DFT results

compound; space group; case; theory; conduction band edge spin splitting (r2SCAN+G0W0 with SOC) [eV]; E(lowest empty d) − E_CBM (G₀W₀/r²SCAN + SOC) [eV]
V2F7; Imma, orthorhombic; start: r²SCAN; spin-polarised G0W0@r²SCAN (with r²SCAN+U's spin-orbit coupling added); 0.22; 0.00
Co2FeO4; Imma, orthorhombic; start: r²SCAN; spin-polarised G0W0@r²SCAN (with r²SCAN+U's spin-orbit coupling added); 0.16; 0.00